{"compound": "Ir1 Ni4 Zr1", "space_group": "F-43m", "method": "DFT (r2SCAN)", "shear modulus [GPa]": 112, "elastic modulus (E) [GPa]": 289, "negative ratio of transverse to axial strain": 0.29, "calculated density [g/cc]": 11.4, "bulk modulus (K) [GPa]": 227, "universal anisotropic index": 0.01}
{"compound": "Ga2 Pt9 Sb1", "space_group": "P4/mmm", "method": "DFT (r2SCAN)", "shear modulus [GPa]": 65.7, "elastic modulus (E) [GPa]": 180, "negative ratio of transverse to axial strain": 0.37, "calculated density [g/cc]": 18, "bulk modulus (K) [GPa]": 229, "universal anisotropic index": 0.08}
{"compound": "Ir1 Mg6 O36 V11", "space_group": "Cm", "method": "DFT (r2SCAN)", "shear modulus [GPa]": 44, "elastic modulus (E) [GPa]": 111}
{"compound": "Cr1 Mo1 Sc2", "space_group": "P4mm", "method": "DFT (r2SCAN)", "shear modulus [GPa]": 43.0, "elastic modulus (E) [GPa]": 109, "negative ratio of transverse to axial strain": 0.26, "calculated density [g/cc]": 5.28, "bulk modulus (K) [GPa]": 75.7, "universal anisotropic index": 0.85}
{"compound": "Cu2 Ga1 Mn1 Se4", "space_group": "I-42m", "method": "DFT (r2SCAN)", "shear modulus [GPa]": 19.1, "elastic modulus (E) [GPa]": 52.2, "negative ratio of transverse to axial strain": 0.37, "calculated density [g/cc]": 5.34, "bulk modulus (K) [GPa]": 65.1, "universal anisotropic index": 0.93}
{"compound": "Ba1 S4 Sr3", "space_group": "P4/mmm", "method": "r2SCAN+rVV10", "shear modulus [GPa]": 32.7, "elastic modulus (E) [GPa]": 81.0, "negative ratio of transverse to axial strain": 0.24, "calculated density [g/cc]": 3.82, "bulk modulus (K) [GPa]": 51.8, "universal anisotropic index": 0.69}
{"compound": "Mg4HfPd5", "space_group": "P4/mmm", "method": "DFT (r2SCAN)", "shear modulus [GPa]": 26.1, "elastic modulus (E) [GPa]": 71.2, "negative ratio of transverse to axial strain": 0.37, "calculated density [g/cc]": 8.21, "bulk modulus (K) [GPa]": 77.7, "universal anisotropic index": 8.2}
{"compound": "In8 Mg1", "space_group": "I4/mmm", "method": "r2SCAN+rVV10", "shear modulus [GPa]": 7, "elastic modulus (E) [GPa]": 20}
{"compound": "Ga2 La2 Pt3", "space_group": "Cmcm", "method": "DFT (r2SCAN)", "shear modulus [GPa]": 19.8, "elastic modulus (E) [GPa]": 55.9, "negative ratio of transverse to axial strain": 0.41, "calculated density [g/cc]": 11.2, "bulk modulus (K) [GPa]": 103, "universal anisotropic index": 8.8}
{"compound": "Co3 Mg1 Sc4", "space_group": "P4/mmm", "method": "DFT (r2SCAN)", "shear modulus [GPa]": 53.1, "elastic modulus (E) [GPa]": 129, "negative ratio of transverse to axial strain": 0.22, "calculated density [g/cc]": 4.48, "bulk modulus (K) [GPa]": 75.2, "universal anisotropic index": 0.20}
{"compound": "B1 Ba3 O7 P1", "space_group": "P6_3mc", "method": "DFT (r2SCAN)", "shear modulus [GPa]": 28.5, "elastic modulus (E) [GPa]": 75.1, "negative ratio of transverse to axial strain": 0.32, "calculated density [g/cc]": 4.83, "bulk modulus (K) [GPa]": 69.4, "universal anisotropic index": 0.41, "experiment": "density 4.883 g/cm³ (hexagonal, calculated from X-ray cell)"}
{"compound": "Fe1 Ni2", "space_group": "C2/m", "method": "DFT (r2SCAN)", "shear modulus [GPa]": 83.3, "elastic modulus (E) [GPa]": 220, "negative ratio of transverse to axial strain": 0.32, "calculated density [g/cc]": 8.72, "bulk modulus (K) [GPa]": 200, "universal anisotropic index": 1.3, "experiment": "Fe1 Ni2 (awaruite, Pm-3m): density 8.1 g/cm³ (natural mineral, specific gravity, minor Co, S and SiO2)"}
{"compound": "Ni2 Ta3 V1", "space_group": "Fmm2", "method": "DFT (r2SCAN)", "shear modulus [GPa]": 84, "elastic modulus (E) [GPa]": 223}
{"compound": "Mo1 N4 Sc3", "space_group": "P-1", "method": "DFT (r2SCAN)", "shear modulus [GPa]": 174, "elastic modulus (E) [GPa]": 419}
{"compound": "Mn3Cr3W2O16", "space_group": "P1", "method": "r2SCAN+U", "shear modulus [GPa]": 69.7, "elastic modulus (E) [GPa]": 177, "negative ratio of transverse to axial strain": 0.27, "calculated density [g/cc]": 5.83, "bulk modulus (K) [GPa]": 126, "universal anisotropic index": 0.14}
{"compound": "Ge1 Rh4 Sn3 Sr2", "space_group": "P-4m2", "method": "DFT (r2SCAN)", "shear modulus [GPa]": 30.4, "elastic modulus (E) [GPa]": 82.9, "negative ratio of transverse to axial strain": 0.36, "calculated density [g/cc]": 7.87, "bulk modulus (K) [GPa]": 102, "universal anisotropic index": 0.15}
{"compound": "Br5 In1 Sn2", "space_group": "I4/mcm", "method": "r2SCAN+rVV10", "shear modulus [GPa]": 11, "elastic modulus (E) [GPa]": 27}
{"compound": "B2 Ni1 Ta1", "space_group": "Pnma", "method": "DFT (r2SCAN)", "shear modulus [GPa]": 197, "elastic modulus (E) [GPa]": 486, "negative ratio of transverse to axial strain": 0.23, "calculated density [g/cc]": 11.5, "bulk modulus (K) [GPa]": 302, "universal anisotropic index": 0.13, "experiment": "B2 Ni1 Ta1 (phase not stated): density 10.1 g/cm³"}
{"compound": "Ca1 Cu2 Mg1", "space_group": "R-3m", "method": "DFT (r2SCAN)", "shear modulus [GPa]": 19.1, "elastic modulus (E) [GPa]": 50.1, "negative ratio of transverse to axial strain": 0.31, "calculated density [g/cc]": 3.84, "bulk modulus (K) [GPa]": 40.7, "universal anisotropic index": 0.45}
{"compound": "BaLaMnO4", "space_group": "Pnma", "method": "r2SCAN+U", "shear modulus [GPa]": 63.6, "elastic modulus (E) [GPa]": 163, "negative ratio of transverse to axial strain": 0.28, "calculated density [g/cc]": 6.38, "bulk modulus (K) [GPa]": 126, "universal anisotropic index": 0.09}
{"compound": "La6 Se1 Si2 Te3", "space_group": "C2/m", "method": "r2SCAN+rVV10", "shear modulus [GPa]": 34.2, "elastic modulus (E) [GPa]": 86.6, "negative ratio of transverse to axial strain": 0.26, "calculated density [g/cc]": 5.88, "bulk modulus (K) [GPa]": 61.4, "universal anisotropic index": 1.7}
{"compound": "Lu1 Rb1 Se2", "space_group": "R-3m", "method": "r2SCAN+rVV10", "shear modulus [GPa]": 27.8, "elastic modulus (E) [GPa]": 68.8, "negative ratio of transverse to axial strain": 0.24, "calculated density [g/cc]": 6.02, "bulk modulus (K) [GPa]": 43.7, "universal anisotropic index": 0.68}
{"compound": "F1 Gd1 H1 I1", "space_group": "R-3m", "method": "DFT (r2SCAN)", "shear modulus [GPa]": 16, "elastic modulus (E) [GPa]": 39}
{"compound": "As22 In1 Mo1 Se24 Te12", "space_group": "P1", "method": "r2SCAN+rVV10", "shear modulus [GPa]": 18, "elastic modulus (E) [GPa]": 45}
{"compound": "Ir1 Pd1 Zr2", "space_group": "Amm2", "method": "DFT (r2SCAN)", "shear modulus [GPa]": 30.9, "elastic modulus (E) [GPa]": 87.4, "negative ratio of transverse to axial strain": 0.41, "calculated density [g/cc]": 10.8, "bulk modulus (K) [GPa]": 159, "universal anisotropic index": 11}
{"compound": "RbTlMn3Te4", "space_group": "Pbam", "method": "r2SCAN+rVV10", "shear modulus [GPa]": 11, "elastic modulus (E) [GPa]": 28}
{"compound": "Cu1 O12 Ru2 Sr6", "space_group": "C2/m", "method": "DFT (r2SCAN)", "shear modulus [GPa]": 51.0, "elastic modulus (E) [GPa]": 135, "negative ratio of transverse to axial strain": 0.32, "calculated density [g/cc]": 5.64, "bulk modulus (K) [GPa]": 124, "universal anisotropic index": 1.1}
{"compound": "Al2 Fe5 Os1", "space_group": "P-4m2", "method": "DFT (r2SCAN)", "shear modulus [GPa]": 49, "elastic modulus (E) [GPa]": 136}
{"compound": "H2 K1 O2 P1", "space_group": "C2/c", "method": "r2SCAN+rVV10", "shear modulus [GPa]": 10, "elastic modulus (E) [GPa]": 26}
{"compound": "Br5 Hg2 I4 Tl5", "space_group": "I4/mcm", "method": "r2SCAN+rVV10", "shear modulus [GPa]": 7.8, "elastic modulus (E) [GPa]": 20.9, "negative ratio of transverse to axial strain": 0.33, "calculated density [g/cc]": 7.02, "bulk modulus (K) [GPa]": 20.7, "universal anisotropic index": 0.01}
{"compound": "VWFe2", "space_group": "P4/mmm", "method": "DFT (r2SCAN)", "shear modulus [GPa]": 88.8, "elastic modulus (E) [GPa]": 229, "negative ratio of transverse to axial strain": 0.29, "calculated density [g/cc]": 10.9, "bulk modulus (K) [GPa]": 179, "universal anisotropic index": 0.09}
{"compound": "Rh2 S2 Sc7", "space_group": "Imm2", "method": "DFT (r2SCAN)", "shear modulus [GPa]": 44.2, "elastic modulus (E) [GPa]": 115, "negative ratio of transverse to axial strain": 0.29, "calculated density [g/cc]": 4.58, "bulk modulus (K) [GPa]": 92.2, "universal anisotropic index": 0.24}